Computed values

BiBeCl₅ (Pnma, no. 62)
functional: r2SCAN+rVV10
cell volume (Z = 4): 777.6 Å³